Computed values

compound  space group  functional  remark  result
CSiTi₂  Pmmn  PBE  -  cell volume V 106.6 Å³; number of atoms in the cell 8; volume per atom 13.33 Å³
CMo₃Ta₃  P4/mmm  r2SCAN  -  cell volume V 1149 Å³; number of atoms in the cell 77
B₂Ga₅InSb₈  R3m  HISS  -  cell volume V (hexagonal axes) 1262 Å³; number of formula units Z 3
CaPb₃  Pm3̄m  LDA  -  cell volume V (Z = 1) 108.9 Å³; volume per atom 27.22 Å³
Al₃Ga₅S₂Se₆  P3m1  SevenNet-0+D3(BJ) (machine-learned potential)  -  cell volume V 384.7 Å³; number of formula units Z 1
Cr₄Mg  P1̄  PBEsol  -  cell volume V 61.38 Å³; number of formula units Z 1; volume per atom 12.28 Å³
Fe9Co7  Pm-3m  r2SCAN  -  cell volume V (16 atoms) 183.0 Å³; volume per atom 11.44 Å³
C14H8Cl2N4  P21/c  r2SCAN+rVV10  -  cell volume V 605.4 Å³; number of formula units Z 2
Se₃Te₂Zn₅  C2/m  PET-OMAD-S (machine-learned potential)  -  cell volume V 403.7 Å³; number of formula units Z 2; volume per atom 20.18 Å³
Sn  R3̄  SevenNet-l3i5 (machine-learned potential)  doubtful: this method may have relaxed the cell to another structure than the given one  cell volume V (hexagonal axes) 779.6 Å³; number of atoms in the cell 24
Te  Pm3̄m  PBE  -  cell volume V 33.15 Å³; number of atoms in the cell 1
MoNV  P4/nmm  HSE06  -  cell volume V 64.81 Å³; number of atoms in the cell 6
Hf2SiGeO8  Immm  PBE  -  cell volume V 262.0 Å³; number of atoms in the cell 24
Ba3V2O7  I4/mmm  r2SCAN+U  -  cell volume V 337.0 Å³; number of atoms in the cell 24
As₂InTe₄  R3̄m  r2SCAN+rVV10  -  cell volume V (hexagonal axes) 597.2 Å³; number of formula units Z 3; volume per atom 28.44 Å³
fluorite-type LuH2  Fm-3m  PBEsol  -  cell volume V (12 atoms) 121.9 Å³; volume per atom 10.16 Å³